Calculated properties

Within r²SCAN, AlNaTe2 [No. 15] is found to have a total spin moment of 0.00 μB/formula unit.
Within revPBE+D3, hexagonal Laves phase Os2La is found to have a total spin moment of 0.00 μB per formula unit.
Within r2SCAN+rVV10, Sc3SiB5 [No. 164] is found to have a total spin moment of 0.00 μB/formula unit.
V2PbO7 [No. 205] was studied in r²SCAN, where its total magnetic moment equals 0.00 μB per formula unit.
Within r²SCAN, C15 Co2Ti [No. 227] is found to have a total magnetic moment per formula unit of 2.06 Bohr magnetons.
Within r²SCAN, LiZrGe [P4/nmm] is found to have a net moment per formula unit of 0.00 μB.
trirutile nickel antimonate was studied in PBEsol (remark: other calculations of this phase find no net moment), where its total magnetic moment per formula unit equals 2.00 μB.
Within rev-vdW-DF2, NiCoCl6 [No. 166] (remark: another spin order may be lower) is found to have a total magnetic moment per formula unit of 1.00 μB.